Computed values

CsSnI₄ [Cmcm, no. 63]; r²SCAN+rVV10; energy of formation: -0.87 eV/atom
Lu₃Fe₂Si₂As [Cmcm, no. 63]; r2SCAN; energy of formation: -0.78 eV/atom
Ga₂InAsSb₂ [Imm2, no. 44]; vdW-DF-C09; energy of formation: -0.12 eV/atom
InGaAs2 [Pna21]; r²SCAN+rVV10; energy of formation: -0.39 eV/atom
MoP2 [Pnma]; r2SCAN; energy of formation: -0.39 eV/atom
Ta5TiCN5 [P3m1]; r²SCAN+SOC; energy of formation: -1.21 eV/atom
CuAgZnBr₄ [P1, no. 1], P1 order with 67% unlike pairs; PBEsol; energy of formation: -0.62 eV/atom
Y₄Pd₃Ga₁₆ [P4/mmm, no. 123]; r2SCAN; energy of formation: -0.61 eV/atom